Calculated properties

Li4OsO5 (space group #87); r2SCAN; mean atomic volume 8.6 Å³/atom
Sc6SiP2Se3 (space group #12); r2SCAN; optical absorption per unit volume of a small spherical particle in water between 400 and 700 nm 15 μm²/μm³; optical absorption per unit volume of a small spherical particle in water between 700 and 1350 nm 9.7 μm²/μm³
CdP2(100) [Pna21] on a Ta3N5(110) [Cmcm] substrate; r2SCAN+rVV10; work per unit area to separate the interface into two free surfaces 1.00 J/m^2; shortest interatomic distance across the interface 2.33 Å; interfacial dipole -0.0793 eV
PuICl2 (space group #63); r2SCAN+rVV10 shifted to the HSE06 gap; n_a(589 nm) 2.31; index of refraction along b at a wavelength of 589 nm 2.40; real part of the refractive index for E ∥ c at 589 nm 2.15
Cu9Al27As18TeSe17 (space group #25), (100) facet; r2SCAN (remark: may be polar); surface formation energy 0.72 J/m^2
Ti3CTe3 (space group #11); r2SCAN; imaginary dielectric function ε_2 (interband only) at 3 eV 11; imaginary dielectric function ε_2 (interband only) at 5 eV 8.3
BeAl2O4 (space group #227), temperature: 300; Boltzmann equation in r2SCAN; BTE-calculated mean phonon thermal conductivity κ_ph at 300 K using the r²SCAN functional 35.00 W m-1 K-1; lattice thermal conductivity along the least conductive direction at 300 K (BTE, r2SCAN) 35.00 W m-1 K-1; r2SCAN Boltzmann-transport lattice thermal conductivity anisotropy (highest/lowest direction) at 300 K 1.00; mean phonon Γ/ω at 300 K (r2SCAN BTE) 0.54 %; relative coherence contribution to the lattice thermal conductivity at 300 K (BTE, r2SCAN) 2.59 % [measured: BeAl2O4 (olivine, Pnma): thermal conductivity 0.23 W/(cm K) (single crystal)]
Nb4Co3Ir (space group I4/mmm), -3% uniaxial strain along [110]; PBEsol; lowest zone-center optical phonon frequency (negative if imaginary) 54.10 cm-1
ordered Sc2Ga0.5Al0.5N (space group #187), (11-20) facet, d_slab = 6.4 Å; PBEsol; computed bandgap energy 0.00 eV
Zr2AgAs4 (space group #115); PET-OMat-S (machine-learned potential); mean atomic volume 20.1 Å³/atom
Ni5CrO4(BO3)2 (space group #26); r2SCAN+U; D(E_F) 0.034 per eV per atom
CsDyS2 (space group #166); r2SCAN+rVV10; E_f -2.18 eV atom⁻¹
Ba2ZnGe2O7 (space group P-421m), Li on Zn's site; r2SCAN with HSE06 band edges; 0–0 transition energy for electron capture starting from charge state 0 3.89 eV; E_rel (e⁻ capture at q = 0) 1.41 eV; average vibrational quantum for electron capture by a centre of charge 0 52 meV; lower-bound Huang-Rhys factor for capture of an electron by the defect with charge 0 27.1; classical nonradiative multiphonon (NMP) barrier for electron capture in charge state 0 1.09 eV; luminescence band maximum for radiative capture of an electron by the defect with charge 0 2.48 eV
ordered Hf0.75Ti0.25TaSi (space group #38), under biaxial strain of +2% in the (001) plane, other dimensions fixed; HSE06; DOS within ~0.4 eV of E_F 0.425 states/eV per atom; E_strained − E_unstrained 17.37 meV/atom; mean in-plane stress (negative in compression) 7.974 GPa
Ni2Pd (space group #227); r2SCAN; mean atomic volume 12.1 Å³/atom
TbErAg2Se4 (space group Cmm2); r2SCAN shifted to the HSE06 gap; n_a(589 nm) 3.08; index of refraction along b at a wavelength of 589 nm 3.08; real part of the refractive index for E ∥ c at 589 nm 3.04
WO2Cl2 (space group #26); r2SCAN+rVV10; mean net atomic charge of W from Bader analysis 2.94 e; mean net atomic charge of O from Bader analysis -1.02 e; mean net atomic charge of Cl from Bader analysis -0.45 e
CsLu(BH4)4 (space group I41/a); r2SCAN; nearest-neighbour B–H distance 1.20 Å; nearest-neighbour Lu–H distance 2.24 Å; nearest-neighbour Cs–H distance 3.15 Å
Al4CO4 (space group #36); r2SCAN (remark: signs depend on the cell's orientation); ionic part of the EO coefficient r33 -0.09 pm/V; ionic part of the EO coefficient r23 -0.36 pm/V
C11H8IN3O2 (space group #2); r2SCAN+rVV10; nearest-neighbour C–I distance 2.07 Å
CaCuGa6 (space group #123); r2SCAN; lightness in the CIE L*a*b* color space 83; CIELAB red-green coordinate a* -1; b* coordinate in CIELAB colour space 0.00; C* 1
ordered BaSe0.8S0.2 (space group #71), 600 K; r2SCAN+rVV10; median MFP of heat-carrying phonons 18 nm; median group velocity of heat-carrying phonons 1.8 km/s; median relaxation time of heat-carrying phonons 9.9 ps
Au(111) in contact with antifluorite-type Li2O(110); r2SCAN+rVV10 with HSE06 band edges; Schottky barrier height for electrons 4.18 eV
anatase HfO2; PBEsol (remark: doubtful); hole effective mass (harmonic mean over directions) 1.061 m_e